DFT results

A bismuth antisite on the lutetium site (Bi$_\text{Lu}$) in rhombohedral LuBi(BO$_{3}$)$_{2}$ (#148) was studied in r²SCAN with HSE06 band edges (remark: further charges may be stable), where its (0/4-) defect level above the top of the valence band equals 3.84 eV and its (0/4-) defect level below the bottom of the conduction band equals 1.41 eV. A native copper interstitial (Cu$_\text{i}$) in chalcopyrite CuGaS$_{2}$ (#122) was studied in r²SCAN with HSE06 band edges (remark: further charges may be stable), where its (+/-) defect level above the top of the valence band equals 2.07 eV and its (+/-) defect level below the bottom of the conduction band equals 0.07 eV.